We ran r2SCAN on a randomly mixed alloy of Ru$_{0.75}$Co$_{0.25}$ (#194) and found that its heat of mixing is 110.8 meV per atom, its regular solution parameter Ω is 0.591 eV per shared site, its net spin magnetic moment per atom is 0.38 μB/atom, its density ρ is 11.67 g cm⁻³ and its volume in excess of the Vegard's law prediction is 1.2 %. We ran r2SCAN on a randomly mixed alloy of (Ga$_{0.875}$Sc$_{0.125}$)$_{2}$O$_{3}$ (#12) and found that its heat of mixing is 22.3 meV per atom, its regular solution parameter Ω is 0.510 eV per shared site, its density ρ is 5.58 g cm⁻³ and its volume in excess of the Vegard's law prediction is 0.9 %. We ran r²SCAN+U on a randomly mixed alloy of Sr$_{2}$Mo$_{0.25}$Fe$_{0.75}$O$_{4}$ (#71) and found that its heat of mixing is -59.4 meV per atom, its regular solution parameter Ω is -2.219 eV per shared site, its net spin magnetic moment per atom is 0.00 μB/atom, its density ρ is 5.26 g cm⁻³ and its volume in excess of the Vegard's law prediction is 2.1 %. We ran r²SCAN+rVV10 on a randomly mixed alloy of AgAl(Te$_{0.104}$S$_{0.896}$)$_{2}$ (#122) and found that its heat of mixing is 15.9 meV per atom, its regular solution parameter Ω is 0.341 eV per shared site, its density ρ is 4.17 g cm⁻³ and its volume in excess of the Vegard's law prediction is -0.2 %.